{"formula": "benitoite-type TlGe3TaO9", "xc": "r²SCAN", "remark": "signs depend on the cell's orientation", "electrons' part of the Pockels coefficient (r22) [pm/V]": -0.11}
{"formula": "SnSr2SeS3", "sg": "Ama2", "xc": "r²SCAN and r²SCAN+rVV10", "remark": "signs depend on the cell's orientation", "electrons' part of the Pockels coefficient (r42) [pm/V]": 2.40, "electrons' part of the Pockels coefficient (r23) [pm/V]": 2.45, "electrons' part of the Pockels coefficient (r13) [pm/V]": -1.77, "electrons' part of the Pockels coefficient (r51) [pm/V]": -1.69, "electrons' part of the Pockels coefficient (r33) [pm/V]": 0.93}
{"formula": "SrB2Se6", "sg": "Cmc21", "xc": "r²SCAN and r²SCAN+rVV10", "remark": "signs depend on the cell's orientation", "electrons' part of the Pockels coefficient (r51) [pm/V]": 0.75, "electrons' part of the Pockels coefficient (r23) [pm/V]": 0.26, "electrons' part of the Pockels coefficient (r33) [pm/V]": 0.79, "electrons' part of the Pockels coefficient (r42) [pm/V]": 0.29, "electrons' part of the Pockels coefficient (r13) [pm/V]": 0.54}
{"formula": "cesium triborate (CsB3O5)", "sg": "P212121", "xc": "r²SCAN", "remark": "signs depend on the cell's orientation", "electrons' part of the Pockels coefficient (r41) [pm/V]": 0.77, "electrons' part of the Pockels coefficient (r63) [pm/V]": 0.75, "electrons' part of the Pockels coefficient (r52) [pm/V]": 0.80}
{"formula": "BaCa(BO3)F", "sg": "Cm", "xc": "r²SCAN", "remark": "signs depend on the cell's orientation", "electrons' part of the Pockels coefficient (r23) [pm/V]": 0.46, "electrons' part of the Pockels coefficient (r13) [pm/V]": -0.47, "electrons' part of the Pockels coefficient (r51) [pm/V]": -0.49, "electrons' part of the Pockels coefficient (r33) [pm/V]": -0.02, "electrons' part of the Pockels coefficient (r31) [pm/V]": 0.07, "electrons' part of the Pockels coefficient (r62) [pm/V]": 0.07}
{"formula": "BiTlP2S6", "sg": "P21", "xc": "r²SCAN", "remark": "signs depend on the cell's orientation", "electrons' part of the Pockels coefficient (r22) [pm/V]": 5.40, "electrons' part of the Pockels coefficient (r61) [pm/V]": 0.79, "electrons' part of the Pockels coefficient (r12) [pm/V]": 0.82, "electrons' part of the Pockels coefficient (r52) [pm/V]": -0.40, "electrons' part of the Pockels coefficient (r41) [pm/V]": -0.40, "electrons' part of the Pockels coefficient (r63) [pm/V]": -0.38}
{"formula": "TiCaTeO6", "sg": "P312", "xc": "r²SCAN", "remark": "signs depend on the cell's orientation", "electrons' part of the Pockels coefficient (r22) [pm/V]": -0.71, "electrons' part of the Pockels coefficient (r41) [pm/V]": 0.00}